Calculated properties

| Crystal | Space group | System | Method | Work function φ [eV] |
|---|---|---|---|---|
| BaSrGa3 | Cmcm | (170) surface plane, terminated by Ga (out of BaGa), with Sr, Ba (out of BaGa), Ga, Ga, Ga (out of BaGa), Sr, Sr, Ba (out of BaGa) and Ga beneath | r2SCAN | 2.51 |